Q: What does r2SCAN give for the Zr-Co-Ni compound Zr2Co2Ni (Immm)?
A: The density ρ is 7.90 g/cm^3.

Task: estimate the r2SCAN result for the strontium tantalum phosphide Sr2TaP2 (P4/nmm).
Answer: density ρ 5.33 g/cm^3, E_hull (compound itself excluded from the hull) 165 meV/atom, atomisation energy per atom 4.64 eV atom⁻¹ and DOS at the Fermi level 0.34 per eV per atom

Q: What does r2SCAN give for ordered Cu2Sn0.5Ge0.5 (P-6m2)?
A: The density ρ is 8.49 g/cm^3, the E_hull (compound itself excluded from the hull) is 214 meV/atom, the atomisation energy per atom is 3.57 eV atom⁻¹ and the DOS at the Fermi level is 0.29 per eV per atom.

Task: estimate the r2SCAN+rVV10 result for non-crystalline Hf–Ta–O (26.9 at.% Hf, 5.5 at.% Ta and 67.6 at.% O) (remark: a learned potential made the glass).
Answer: density ρ 9.18 g/cm^3

Q: What does r2SCAN+rVV10 give for non-crystalline AgSbSeS (atomic ratio Ag:Sb:Se:S = 20:23:7:50) (remark: a learned potential made the glass)?
A: The density ρ is 4.90 g/cm^3.

Task: estimate the r2SCAN result for Ga3AlO3 (Cmc21).
Answer: density ρ 4.46 g/cm^3, E_hull (compound itself excluded from the hull) 295 meV/atom and atomisation energy per atom 4.59 eV atom⁻¹

Task: estimate the r2SCAN result for the Ti-Mo-Ir compound Ti2MoIr (Fm-3m).
Answer: density ρ 10.59 g/cm^3, E_hull (compound itself excluded from the hull) -30 meV/atom, atomisation energy per atom 6.21 eV atom⁻¹ and DOS at the Fermi level 0.94 per eV per atom

Task: estimate the r2SCAN result for the vanadium molybdenum nitride V2Mo5N8 (P63/mcm) (no spin).
Answer: density ρ 7.74 g/cm^3, atomisation energy per atom 5.81 eV atom⁻¹ and DOS at the Fermi level 0.267 per eV per atom

Q: What does r2SCAN give for In2Al4P3Bi3 (P3m1)?
A: The density ρ is 5.290 g/cm^3, the mean nearest-neighbour distance is 2.523 angstrom, the lattice parameter a is 4.260 angstrom, the cell parameter along the c axis is 21.12 angstrom and the average distance from the Bi site to its 4 nearest neighbors is 2.745 angstrom.

Q: What does r2SCAN give for Hf2NbIn (P4/mmm)?
A: The density ρ is 11.22 g/cm^3, the E_hull (compound itself excluded from the hull) is -5 meV/atom, the atomisation energy per atom is 5.57 eV atom⁻¹ and the DOS at the Fermi level is 0.83 per eV per atom.

Q: What does r2SCAN+rVV10 give for non-crystalline Ga–In–Sn–O (12.8 at.% Ga, 12.8 at.% In, 12 at.% Sn and 62.4 at.% O) (remark: a learned potential made the glass)?
A: The density ρ is 6.320 g/cm^3, the Young's modulus is 118.206 GPa, the mean cationic coordination number ⟨CN⟩ is 5.407, the avg. bond length is 2.051 angstrom and the formation energy E_f is -1.844 eV atom⁻¹.

Task: estimate the r2SCAN+U result for Ba2FeReO6 (I4/mmm).
Answer: density ρ 7.59 g/cm^3

Q: What does r2SCAN+U give for the indium gallium vanadium oxide InGaV2O6 (Pnma)?
A: The density ρ is 5.58 g/cm^3 and the E_hull (compound itself excluded from the hull) is 44 meV/atom.

Task: estimate the r2SCAN+rVV10 result for the chromium vanadium rhenium oxide Cr22VReO72 (Pm).
Answer: density ρ 3.19 g/cm^3, E_hull (compound itself excluded from the hull) 59 meV/atom and atomisation energy per atom 4.80 eV atom⁻¹

Q: What does r2SCAN give for a-FeCoP (atomic ratio Fe:Co:P = 80:9:11) (remark: a learned potential made the glass)?
A: The density ρ is 7.423 g/cm^3, the mean coordination number is 12.45, the avg. bond length is 2.577 angstrom and the formation energy E_f is -0.015 eV atom⁻¹.

Q: What does r2SCAN+rVV10 give for non-crystalline Si–Al–B–O (24.6 at.% Si, 6.3 at.% Al, 4.2 at.% B and 64.9 at.% O) (remark: a learned potential made the glass)?
A: The density ρ is 2.242 g/cm^3, the Young's modulus is 66.7 GPa, the mean cationic coordination number ⟨CN⟩ is 3.90, the avg. bond length is 1.623 angstrom and the formation energy E_f is -2.93 eV atom⁻¹.